Computed values

At the PBEsol+DMFT level, Ga<sub>2</sub>Mn<sub>4</sub>VTa (I4/mmm, no. 139) shows a largest lasting moment of a d shell in the paramagnet of 1.492 μB, a largest instantaneous moment of a d shell of 2.441 μB and a mass enhancement of the quasiparticles of 3.133.